Computed values

[r²SCAN] cubic ZnIn2S4 in Fd-3m: CV at 50 K = 43.4 J/(mol K), CV at 100 K = 96.6 J/(mol K), CV at 200 K = 145.6 J/(mol K), CV at 298 K = 160.3 J/(mol K), CV at 600 K = 170.8 J/(mol K), CV at 1000 K = 172.9 J/(mol K)
[r²SCAN] Al2MgTeS6 in C2/c: CV at 50 K = 50 J/(mol K), CV at 100 K = 117 J/(mol K), CV at 200 K = 190 J/(mol K), CV at 298 K = 218 J/(mol K), CV at 600 K = 241 J/(mol K), CV at 1000 K = 246 J/(mol K)
[r²SCAN] TlPr2 in Pmmn: CV at 50 K = 51.3 J/(mol K), CV at 100 K = 67.2 J/(mol K), CV at 200 K = 72.9 J/(mol K), CV at 298 K = 73.8 J/(mol K), CV at 600 K = 74.7 J/(mol K), CV at 1000 K = 74.7 J/(mol K)
[r2SCAN+U] CrScCu2O4 in P-3m1: CV at 50 K = 28.8 J/(mol K), CV at 100 K = 63.2 J/(mol K), CV at 200 K = 120.0 J/(mol K), CV at 298 K = 152.0 J/(mol K), CV at 600 K = 184.8 J/(mol K), CV at 1000 K = 194.4 J/(mol K)
[r²SCAN] V4Ag2SrO12 in P4/nbm: CV at 50 K = 89 J/(mol K), CV at 100 K = 188 J/(mol K), CV at 200 K = 298 J/(mol K), CV at 298 K = 357 J/(mol K), CV at 600 K = 431 J/(mol K), CV at 1000 K = 458 J/(mol K)
[r²SCAN] BaMgZnS3 in Cmcm: CV at 50 K = 40.2 J/(mol K), CV at 100 K = 88.2 J/(mol K), CV at 200 K = 127.2 J/(mol K), CV at 298 K = 138.6 J/(mol K), CV at 600 K = 147.0 J/(mol K), CV at 1000 K = 148.8 J/(mol K)
[r²SCAN] CuGaF6 in R-3: CV at 50 K = 20.0 J/(mol K), CV at 100 K = 68.0 J/(mol K), CV at 200 K = 132.8 J/(mol K), CV at 298 K = 161.6 J/(mol K), CV at 600 K = 188.8 J/(mol K), CV at 1000 K = 195.2 J/(mol K)
[r2SCAN+rVV10] RbHoS2 in R-3m: CV at 50 K = 33.6 J/(mol K), CV at 100 K = 64.4 J/(mol K), CV at 200 K = 87.6 J/(mol K), CV at 298 K = 94.0 J/(mol K), CV at 600 K = 98.4 J/(mol K), CV at 1000 K = 99.2 J/(mol K)
[r²SCAN] Ruddlesden–Popper TiLaLiO4: CV at 50 K = 17.5 J/(mol K), CV at 100 K = 52.5 J/(mol K), CV at 200 K = 107.8 J/(mol K), CV at 298 K = 135.1 J/(mol K), CV at 600 K = 162.4 J/(mol K), CV at 1000 K = 170.1 J/(mol K)
[r²SCAN] Pt2GdSi2 in P4/nmm: CV at 50 K = 43.5 J/(mol K), CV at 100 K = 75.5 J/(mol K), CV at 200 K = 104.5 J/(mol K), CV at 298 K = 114.5 J/(mol K), CV at 600 K = 122.0 J/(mol K), CV at 1000 K = 123.5 J/(mol K)
[r²SCAN] Li2GeF6 (lithium hexafluorogermanate) in P321: CV at 50 K = 24.3 J/(mol K), CV at 100 K = 71.1 J/(mol K), CV at 200 K = 143.1 J/(mol K), CV at 298 K = 178.2 J/(mol K), CV at 600 K = 210.6 J/(mol K), CV at 1000 K = 219.6 J/(mol K)
[r²SCAN] Bi7O5F11 in C2: CV at 50 K = 147 J/(mol K), CV at 100 K = 301 J/(mol K), CV at 200 K = 448 J/(mol K), CV at 298 K = 506 J/(mol K), CV at 600 K = 554 J/(mol K), CV at 1000 K = 566 J/(mol K)